Simulation summary

Compound  Space group  Functional  Result
BaClI  F-43m  PBE  cell volume (12 atoms) 502.1 Å³
MgAgInGa  R3m  r²SCAN  cell volume (hexagonal axes, 12 atoms) 250.8 Å³; volume per atom 20.90 Å³
Sc₃Hf₂TiC₄  P-3m1  r²SCAN  cell volume 298.0 Å³; number of atoms in the cell 20; volume per atom 14.90 Å³
Ba₂CaTa₂O₈  R-3m  PBEsol  cell volume (hexagonal axes, 39 atoms) 638.1 Å³; volume per atom 16.36 Å³
BaSrIr  F-43m  PBE  cell volume 402.4 Å³; number of atoms in the cell 12
MnB₃C  P2₁/c  PBE  cell volume 144.0 Å³; number of atoms in the cell 20
NbW2MoSe8  P-6m2  GFN1-xTB (tight binding)  cell volume (12 atoms) 225.2 Å³
Sr₃RuCu₂  P6₃/mcm  r²SCAN  cell volume 744.7 Å³; number of atoms in the cell 24
SrCa₂O₃  P-3m1  r²SCAN+rVV10  cell volume (Z = 1) 88.33 Å³
CdHgS2  R3m  PBEsol  cell volume (hexagonal axes) 600.6 Å³; number of formula units Z 6; volume per atom 25.03 Å³
In₃AlO₆  R3  LDA  cell volume (hexagonal axes) 335.1 Å³; number of formula units Z 3; volume per atom 11.17 Å³
LiAu₃  P6₃/mmc  PBEsol  cell volume (Z = 2) 127.2 Å³
ordered Mg₀.₈Cd₀.₂Se  P3m1  r²SCAN  cell volume 534.2 Å³; number of atoms in the cell 20; volume per atom 26.71 Å³
BiTeI (bismuth telluroiodide)  P3m1  r²SCAN+D4  cell volume (3 atoms) 117.1 Å³
KMgNiF₇  C2/m  r²SCAN  cell volume 492.4 Å³; number of atoms in the cell 40
Sr9O8S  P-3m1  r²SCAN  cell volume (Z = 1) 326.7 Å³
MgTe (magnesium telluride)  Fm-3m  PBEsol  cell volume 206.0 Å³; number of atoms in the cell 8
CeThO₄  P4/mmm  r²SCAN  cell volume (6 atoms) 84.24 Å³; volume per atom 14.04 Å³
In₂AlAs₃  Cm  PBEsol  cell volume 261.2 Å³; number of formula units Z 2
PrAg₂Al₃  P6/mmm  PBEsol  cell volume (Z = 1) 114.5 Å³; volume per atom 19.08 Å³
Rb2Sr2Ir2O9  P-3m1  r²SCAN  cell volume 217.1 Å³; number of atoms in the cell 15
W2N  P-31m  OFR2  cell volume (9 atoms) 110.2 Å³; volume per atom 12.24 Å³
Ba₂MgSi₂O₇ (barium magnesium disilicate)  P-42₁m  r²SCAN  cell volume (Z = 2) 366.0 Å³
MoSnS₄  Pmmn  rev-vdW-DF2  cell volume 246.6 Å³; number of atoms in the cell 12